Calculations on NiTa2O6 [P42/mnm] with r²SCAN yield a volume of the conventional unit cell (18 atoms) of 203.0 Å³.
With r²SCAN, we obtain for Sn4 Y3 Zn4 [Immm] a unit-cell volume of 499.8 Å³ and a number of atoms in the cell of 22.
With MACE-MPA-0 (machine-learned potential), we obtain for D022 VPd3 (remark: not the ground state) a unit-cell volume of 118.6 Å³, a number of formula units Z of 2 and a volume per atom of 14.82 Å³.
With r²SCAN, we obtain for Ru2 Y1 Zr1 [Fm-3m] a unit cell volume (16 atoms) of 292.6 Å³.
Calculations on Mg3Zn5S7Se [P3m1] with optB88-vdW yield a unit-cell volume of 343.5 Å³, a number of atoms in the cell of 16 and a volume per atom of 21.47 Å³.
Calculations on Co2 Cu1 Sn1 [P4/mmm] with SevenNet-l3i5 (machine-learned potential) yield a unit cell volume (4 atoms) of 53.52 Å³ and a volume per atom of 13.38 Å³.
Calculations on As3 Ba2 Bi1 Mn2 [Imm2] with r²SCAN yield a unit-cell volume of 438.2 Å³, a number of formula units Z of 2 and a volume per atom of 27.39 Å³.
With r²SCAN+D3, we obtain for ThCr2Si2-type BaPd2As2 [I4/mmm] a unit cell volume of 208.1 Å³ and a number of atoms in the cell of 10.